DFT-r2SCAN run on orthorhombic Al3Ni3ScZr2 [Amm2] finished: C11 = 161 GPa, C12 = 125 GPa, C13 = 124 GPa, C22 = 218 GPa, C23 = 71.5 GPa, C33 = 219 GPa
DFT-r2SCAN run on monoclinic MoO3 [Pc] finished: C11 = 58.5 GPa, C12 = -6.3 GPa, C13 = 16.9 GPa, C22 = 113 GPa, C23 = 38.4 GPa, C33 = 51.8 GPa